r2SCAN+rVV10 run on Ba4InI2Br [P2/m] finished: formation energy = -1.42 eV/atom
PET-MAD-S 1.6 (machine-learned potential) run on CuInSn [R-3m] finished: lowest optical-branch frequency at the BZ center (negative for an imaginary mode) = 55.53 1/cm
r2SCAN+rVV10 run on Fm-3m TiN(100) on C2/m Y2Si2O7(010) finished: shortest interatomic distance across the interface = 2.26 Å, interface dipole barrier = 0.76 eV
DFT-HSE06 run on O₄₈PoSr₁₆Ti₁₅ [R3̄, rhombohedral] finished: calculated bandgap = 2.47 eV
PET-OMat-S+D3(BJ) (machine-learned potential) run on AgAs₂K₅ [R3̄m, rhombohedral] finished: Voigt–Reuss–Hill shear modulus = 9.10 GPa, VRH-averaged elastic modulus E = 23.72 GPa, single-crystal elastic constant C11 = 36.72 GPa, single-crystal elastic constant C12 = 17.10 GPa, single-crystal elastic constant C13 = 5.69 GPa, single-crystal elastic constant C33 = 49.97 GPa
DFT-r2SCAN run on B6As [R-3m] finished: Froehlich coupling parameter of the electron polaron = 0.062, E_b (electron polaron) = 3.0 meV, polaron mass for electrons = 0.34 m_0, Fröhlich electron-phonon coupling parameter for holes = 0.078, E_b (hole polaron) = 3.8 meV, polaron mass for holes = 0.60 m_0
DFT-HSE06 run on pyrite-type magnesium ditelluride [Pa3̄, cubic], Te 3d5/2 level finished: core-level binding energy referenced to the VBM = 569.40 eV
DFT-HSE06 run on CuO₃Y [Pbcm, orthorhombic], (111)-oriented surface, O-terminated, with CuO₂ beneath, from the bulk band edges finished: surface ionization potential (IP) = 7.26 eV
DFT-HSE06 run on palmierite-type Ba₃Nb₂O₈, bismuth substituting for niobium, 1-in-4 replacement finished: calculated largest gap near E_F = 3.922 eV, calculated E_gap (HOMO-LUMO) = 3.922 eV
DFT-r2SCAN run on Ba₂CeO₆Pu [P2₁/c, monoclinic] finished: E_hull = 0.0 meV/atom, cohesive energy = 6.22 eV/atom, density = 7.38 g cm⁻³, formation energy per atom including spin-orbit coupling = -3.408 eV/atom
DFT-PBEsol run on K2MgCl2I2 [I4/mmm], at 1.5 GPa finished: bulk elastic modulus = 28 GPa
DFT-r2SCAN run on Cs₃F₇Ge [P4/mbm, tetragonal] finished: linear pressure coefficient of E_g = 84.5 meV/GPa, calculated volume deformation potential of the band gap a_V = -2.20 eV, calculated direct band gap deformation potential ∂E_g,dir/∂ln V = -2.20 eV, bulk modulus (K) = 26.0 GPa